Simulation summary

compound  space group  functional  result
Pd3 Se6 Te2  R-3  r2SCAN  states at the Fermi level per eV per atom of its element (Pd 4d) 0.61; states at the Fermi level per eV per atom of its element (Te 5s) 0.043; states at the Fermi level per eV per atom of its element (Te 5p) 0.45; states at the Fermi level per eV per atom of its element (Se 4p) 0.53
Sr3Ag9In2  Immm  r2SCAN  states at the Fermi level per eV per atom of its element (Sr 4d) 0.52; states at the Fermi level per eV per atom of its element (Ag 4d) 0.040; states at the Fermi level per eV per atom of its element (In 5s) 0.072; states at the Fermi level per eV per atom of its element (In 5p) 0.98
LaPtCuGa5  Imm2  r2SCAN  states at the Fermi level per eV per atom of its element (La 5d) 0.56; states at the Fermi level per eV per atom of its element (La 4f) 0.14; states at the Fermi level per eV per atom of its element (Pt 5d) 0.21; states at the Fermi level per eV per atom of its element (Cu 3d) 0.15; states at the Fermi level per eV per atom of its element (Ga 4s) 0.078; states at the Fermi level per eV per atom of its element (Ga 4p) 0.26
SnMo6Se8  R-3  r2SCAN  states at the Fermi level per eV per atom of its element (Sn 5s) 0.019; states at the Fermi level per eV per atom of its element (Sn 5p) 0.20; states at the Fermi level per eV per atom of its element (Mo 4d) 0.69; states at the Fermi level per eV per atom of its element (Se 4p) 0.26
Au1 In1 Pt1 Zr1  F-43m  r2SCAN  states at the Fermi level per eV per atom of its element (Zr 4d) 0.83; states at the Fermi level per eV per atom of its element (Pt 5d) 0.25; states at the Fermi level per eV per atom of its element (Au 5d) 0.13; states at the Fermi level per eV per atom of its element (In 5s) 0.028; states at the Fermi level per eV per atom of its element (In 5p) 0.34
Hf4 N1  Pm-3m  r2SCAN  states at the Fermi level per eV per atom of its element (Hf 5d) 0.85; states at the Fermi level per eV per atom of its element (N 2p) 0.042
Cu3 Ni2 Sr1  P6/mmm  r2SCAN  states at the Fermi level per eV per atom of its element (Sr 4d) 0.25; states at the Fermi level per eV per atom of its element (Ni 3d) 0.63; states at the Fermi level per eV per atom of its element (Cu 3d) 0.10
Cu8 S4 Te1  Cm  r2SCAN  states at the Fermi level per eV per atom of its element (Cu 3d) 0.29; states at the Fermi level per eV per atom of its element (Te 5s) 0.012; states at the Fermi level per eV per atom of its element (Te 5p) 0.41; states at the Fermi level per eV per atom of its element (S 3p) 0.56
TlCu3Te3  R-3  r2SCAN+rVV10  states at the Fermi level per eV per atom of its element (Tl 6s) 0.12; states at the Fermi level per eV per atom of its element (Tl 6p) 0.13; states at the Fermi level per eV per atom of its element (Cu 3d) 0.39; states at the Fermi level per eV per atom of its element (Te 5s) 0.010; states at the Fermi level per eV per atom of its element (Te 5p) 0.94
Al2 Ga1 Yb1 Zn1  I4mm  r2SCAN  states at the Fermi level per eV per atom of its element (Yb 5d) 0.38; states at the Fermi level per eV per atom of its element (Yb 4f) 0.68; states at the Fermi level per eV per atom of its element (Zn 3d) 0.011; states at the Fermi level per eV per atom of its element (Ga 4s) 0.010; states at the Fermi level per eV per atom of its element (Ga 4p) 0.17; states at the Fermi level per eV per atom of its element (Al 3p) 0.17
Ni4 Pt3  I4/mmm  r2SCAN  states at the Fermi level per eV per atom of its element (Ni 3d) 0.96; states at the Fermi level per eV per atom of its element (Pt 5d) 0.48
In1 Ni2 Sc1  Pmma  r2SCAN  states at the Fermi level per eV per atom of its element (Sc 3d) 0.62; states at the Fermi level per eV per atom of its element (Ni 3d) 0.78; states at the Fermi level per eV per atom of its element (In 5s) 0.049; states at the Fermi level per eV per atom of its element (In 5p) 0.43